compound	symmetry	method	remark	total magnetic moment [μB per formula unit]
Cu2CoSnSe4	Fmm2	GGA-PBEsol	-	0.00
Sb3OSe3	P63/m	r²SCAN+rVV10	-	0.00
NiF3	C2/c	r²SCAN+U	-	1.0
Ru$_3$Co$_4$Ni	Pm	GGA-PBEsol	another spin order may be lower	4.97
trirutile iron(III) tellurate	-	r²SCAN	-	0.00
calcium dibromide (CaBr$_2$)	I4$_1$/amd	r²SCAN+rVV10	-	0.00
SbB2O3F3	P1	r²SCAN+rVV10	-	0.00
iron monoantimonide (FeSb)	P6$_3$/mmc	GGA-PBEsol	-	0.00
B$_{13}$N$_2$	C2/m	r²SCAN	-	0.00
NbMo$_2$BC	Cmcm	r²SCAN	-	0.00
cerium hexaboride (CeB$_6$)	Pm$\bar{3}$m	LAK	in its own antiferromagnetic order	0.00
Ra$_2$AgAu	Amm2	r²SCAN	-	0.00
LiCo$_2$F$_6$	C2/c	r²SCAN+U	-	1.00
CoGa2S4	I-4	r²SCAN	-	0.00
CuIrO3	P2/m	r²SCAN	-	0.02
NaAcSe$_2$	P6$_3$mc	r²SCAN+rVV10	-	0.00
Cu2RhCl6	R-3	HSE06+D3(BJ)	another spin order may be lower	1.00
orthorhombic lanthanum iron oxide	-	r²SCAN+U	-	0.00
In$_2$AlSb$_3$	I$\bar{4}$m2	r²SCAN	-	0.00
Mg$_2$TaO$_4$	I4$_1$/amd	r²SCAN	the magnetic order is undecided	0.00
WRh$_2$Pt$_6$	P4$_2$/mnm	r²SCAN	-	0.00
Nb$_2$FeMn	Fm$\bar{3}$m	r²SCAN	other calculations of this phase find no net moment	1.22
MnAl$_{15}$Sn$_8$O$_{32}$	P1	r²SCAN	the magnetic order is undecided	4.00
RhNi$_7$	Fm$\bar{3}$m	WC	-	5.41